According to r²SCAN, Tl2HgPdF6 (space group Fm-3m) has an energy above hull of 37 meV/atom, a cohesive energy of 3.08 eV/atom, a density of 8.00 g/cm³ and a formation energy with spin-orbit coupling of -1.634 eV/atom.
At the r2SCAN+rVV10 level, monoclinic AgGaSe3Zn (space group Cm, no. 8) shows an energy above hull of 21 meV/atom, a cohesive energy of 3.26 eV/atom and a density of 5.58 g/cm³.
At the r2SCAN+rVV10 level, C13H10Cl2N2O (space group C2/c) shows an energy above hull of 278 meV/atom, a cohesive energy of 5.09 eV/atom and a density of 1.59 g/cm³.
According to r²SCAN, monoclinic Bi3Mo2O12Y (space group C2/c, no. 15) has an energy above hull of 0.0 meV/atom, a cohesive energy of 5.25 eV/atom, a density of 7.02 g/cm³ and a formation energy with spin-orbit coupling of -2.034 eV/atom.
According to r2SCAN+rVV10, orthorhombic Bi2Ca2Zn (space group Cmc21, no. 36) has an energy above hull of 8 meV/atom, a cohesive energy of 3.03 eV/atom, a density of 6.42 g/cm³ and a formation energy with spin-orbit coupling of -0.765 eV/atom.
According to r²SCAN, monoclinic Cd3Na2O4 (space group C2/m, no. 12) has an energy above hull of 22 meV/atom, a cohesive energy of 3.15 eV/atom and a density of 5.70 g/cm³.
According to r²SCAN, NaTbS2 (space group R-3m) (remark: 4f levels left out) has an energy above hull of 0.0 meV/atom and a density of 4.47 g/cm³.
At the r2SCAN+U+rVV10 level, K4Mn3SnCl12 (space group Im-3m) shows an energy above hull of 63 meV/atom, a density of 2.67 g/cm³ and a formation energy with spin-orbit coupling of -1.776 eV/atom.